DFT results

Within isotropic Eliashberg theory in r²SCAN, BeB2 (P63mc) is found to have a superconducting critical temperature T_c from the isotropic Eliashberg equations of 1.0 K.
Within r2SCAN, ThRu2Si2 (I4/mmm) is found to have a reflectivity (450 nm) of 40 %, a reflectivity (550 nm) of 45 %, a reflectivity (633 nm) of 45 % and a reflectivity (650 nm) of 44 %.
Mn3Cr4CmO12 (Im-3) was studied in r²SCAN+U, where its constant-volume specific heat capacity at 298 K equals 0.453 kJ/(kg K).
Y6Ge2PS3 (No. 12) was studied in r2SCAN (remark: metallic, and in good metals electrons carry most of the heat), where its ratio of bulk modulus to shear modulus equals 1.45, its speed of sound (longitudinal) equals 5.69 km s⁻¹, its shear sound velocity equals 3.41 km s⁻¹, its average sound velocity equals 3.77 km s⁻¹, its θ_D equals 394 K and its minimal lattice thermal conductivity (k_min) equals 0.86 W m-1 K-1.